At the r2SCAN meta-GGA level, double perovskite Sr2InTaO6 (face: (1 0 -2)) shows an E_surf of the energetically most favourable (10−2) termination of 1.19 J/m^2.